DFT results

Compound; Space group; Case; Method; Remark; Result
Tl3LaTb2Se6; C2/m; -; r²SCAN+rVV10; -; energy separation ΔE to the next valence band 1.01 eV
cubic Bi5Y3O12; I-43m, no. 217; -; DFT (r2SCAN); signs depend on the cell's orientation; linear electro-optic coefficient r41 -1.97 pm/V
Lu3SnC; Pm-3m; -; DFT (r2SCAN); -; "real part of the dielectric constant at a wavelength of 633 nm 9.5; imaginary part of the dielectric function at 633 nm 15"
rhombohedral In2Zn15Ca2; R-3m, no. 166; -; DFT (r2SCAN); -; "magnitude of the In quadrupole coupling constant 141 MHz; highest ν_NQR(In) 23.5 MHz"
ZnInAlS4; Imma; -; r²SCAN+rVV10; -; theoretical min. direct gap 2.16 eV
I-4 Ni3P(101) on Pnma SrCaSi(100); -; -; r²SCAN+rVV10 with HSE06 band edges; this method failed a lab check: a barrier's change between two metals on one substrate; "n-type SBH 0.58 eV; p-type SBH 0.26 eV"
orthorhombic Pb4NaRb3; Cmcm, no. 63; -; DFT (r2SCAN); -; "electron mass parallel to the a-axis 0.26 m_0; m_e*[010] 0.29 m_0; conduction-band effective mass along c 0.36 m_0"
tetragonal HgPd5Se (100) surface; P4/mmm, no. 123; outermost layer Pd3Se, subsurface Pd2Hg; DFT (r2SCAN); -; work function Φ 4.87 eV